Computed values

According to DD-r2SCANH with spin-orbit coupling, CdIr2Se4 (space group Fd-3m) has a calculated bandgap energy of 1.39 eV.
At the r2SCAN with HSE06 band edges level, Te_Ca in CaTe2O5 (space group P2_1/c) (under the most favorable growth conditions for the defect) (remark: further charges may be stable) shows a formation energy E_f of the defect with charge -2 for a Fermi level at the top of the valence band of 8.93 eV.
At the DFT (r2SCAN) level, Si2BAs (space group I-42d) shows an electron effective mass for density of states calculations of 0.66 m₀, a CB effective density of states at 300 K of 1.3e+19 cm⁻³, an energy distance from the lowest conduction band to the next of 0.06 eV, an effective hole mass of 0.32 m₀, a density of states effective mass of holes of 0.86 m₀ and an effective density of states in the valence band at 300 K of 2e+19 cm⁻³.
At the DFT (r2SCAN) level, Ca2AuAl3 (space group P6_3/mmc) shows an EFG tensor eigenvalue Vzz for Ca of 0.44 ×10²¹ V/m², an EFG asymmetry parameter η at the Ca site of 0.00, a modulus of the calcium nuclear quadrupole coupling e²Qq/h of 0.431 MHz, a Ca NQR frequency ν_NQR (highest line) of 0.092 MHz, an EFG tensor eigenvalue Vzz for Al of 0.85 ×10²¹ V/m² and an EFG asymmetry parameter η at the Al site of 0.14.
According to DFT (r2SCAN), AgCu2NbSe4 (space group P-42m) has a volumetric mass density of 5.39 g cm⁻³, a ΔE vs. competing phases of -9 meV atom⁻¹ and a cohesive energy per atom of 3.98 eV per atom.
At the HSE06 + SOC level, electron carriers in YF3 (space group P-3c1) (remark: The electrons are so heavy that they may hop rather than move in bands, which the calculation assumes) shows a highest power factor normalised by the relaxation time at 300 K of 15 ×10¹⁰ W/(m K² s), a highest power factor normalised by the relaxation time at 600 K of 16 ×10¹⁰ W/(m K² s) and a highest power factor normalised by the relaxation time at 900 K of 16 ×10¹⁰ W/(m K² s).
At the r2SCAN+U level, MnGaO3 (space group Cmcm) shows a C44 of 98.9 GPa, a C55 of 88.5 GPa and a C66 of 42.5 GPa.
At the DFT (r2SCAN) level, Sc3Co (space group Immm) shows a worst-axis ρ0λ of 18.0 ×10⁻¹⁶ Ω m² and a current spin polarisation P of 12 %.
According to DFT (r2SCAN), Zn3Ti2O7 (space group Cmc2_1) has a bulk modulus (K) of 169 GPa.
At the DFT (r2SCAN) level, Y5Zn (space group P4/mmm) (remark: metallic, and in good metals electrons carry most of the heat) shows a κel at 300 K from the Wiedemann–Franz relation of 7.3 W/(m·K), a bulk-to-shear modulus ratio of 1.62, a longitudinal wave speed cL of 4.15 km/s, a vt of 2.42 km/s, an average speed of sound of 2.68 km/s, a θD of 257 K and a lower limit of lattice thermal conductivity of 0.52 W/(m·K).
At the r2SCAN+rVV10 level, Rb2PoCl6 (space group Fm-3m) shows a mean atomic volume of 29.9 A^3/atom.
At the DFT (r2SCAN) level, LaSi2 (space group C2/m) shows an interband ε2 at 3 eV of 15 and an interband ε2 at 5 eV of 9.9.
At the DFT (r2SCAN) level, Sr2Mg3Zn4Al (space group P-4m2) shows a worst-axis ρ0λ of 27.6 ×10⁻¹⁶ Ω m².
At the r2SCAN+rVV10 level, Sr8ON4 (space group F-43m) shows a number of interstitial electrons per formula unit of 0.72.
According to r2SCAN + SOC, Y2CoC4 (space group Ibam) has a mL(Co) with spins along the c direction of 0.019 μ_B.
According to r2SCAN+U shifted to the HSE06 gap, Li2CoP2O7 (space group C2/c) has a photon energy hν at the 1 per micron onset of direct absorption of 5.52 eV, a calculated offset of the absorption onset above the band gap of 0.79 eV, a photon energy hν at the 10 per micron onset of direct absorption of 5.58 eV, a direct absorption coefficient at 589 nm of 0.00 per μm and a maximum theoretical PV efficiency for a 0.5-micrometer-thick absorber (direct absorption only) of 0.0 %.
At the r2SCAN+U, scaled to measurement level, MgInGaS4 (space group I-4) shows a r2SCAN+U-derived photon energy of Mn(II) emission of 2.12 eV.
According to r2SCAN+rVV10, Zr4BBr6 (space group Pbam) has a mean Bader basin volume V_Bader of Zr of 14.6 Å3, a mean Bader basin volume V_Bader of B of 17.1 Å3 and a mean Bader basin volume V_Bader of Br of 32.1 Å3.
According to DFT (r2SCAN), V6CoIr (space group Pm-3) (remark: metallic, and in good metals electrons carry most of the heat) has a κel at 300 K from the Wiedemann–Franz relation of 31 W/(m·K), a bulk-to-shear modulus ratio of 1.90, a longitudinal wave speed cL of 6.66 km/s, a vt of 3.70 km/s, an average speed of sound of 4.13 km/s, a θD of 523 K and a lower limit of lattice thermal conductivity of 1.4 W/(m·K).
According to DFT (r2SCAN), Ca2PdAs2 (space group C2/m) has a density of electronic states at εF of 0.21 per eV per atom.
At the r2SCAN+rVV10 level, HfTiBi4 (space group I422) shows a shortest Hf–Ti bond length of 3.01 Å and a shortest Ti–Bi bond length of 3.06 Å.
According to DFT (r2SCAN), K2Cu3Br5 (space group C2/m) (remark: doubtful) has a directionally averaged hole effective mass (harmonic mean) of 2.092 m₀.
At the HSE06 + SOC level, electron carriers in SrHf(BO3)2 (space group R-3) shows a highest power factor normalised by the relaxation time at 300 K of 17 ×10¹⁰ W/(m K² s), a highest power factor normalised by the relaxation time at 600 K of 32 ×10¹⁰ W/(m K² s) and a highest power factor normalised by the relaxation time at 900 K of 35 ×10¹⁰ W/(m K² s).
According to DFT (r2SCAN), a neutral Se vacancy in ZnAlAsSe (space group R3m) (Se-rich) has an E_f of 4.06 eV.